Computed values

According to DFT-r2SCAN, the (010) surface plane of SnSiO3 (P2/c, monoclinic) (terminated by Sn2O2 (out of Sn2O6) over 4 O (out of Sn2O6) and 2 Si) has a tensile surface stress averaged over directions of -0.1 N/m.